- CdLaNi (space group Cmcm): r2SCAN, with independent particles extinction coefficient κ of the film at a wavelength of 248 nm 2.22, film n at 248 nm 1.05